Calculated properties

| compound | space group | functional | free path beyond which half of the heat is carried at 300 K by the Boltzmann equation in HSE06 [nm] | share of the heat-carrying phonons' scattering that is by four-phonon collisions at 300 K by the Boltzmann equation in HSE06 [%] |
|---|---|---|---|---|
| Ag1 N1 Y3 | Imma | HSE06 | 9.8 | 9.5 |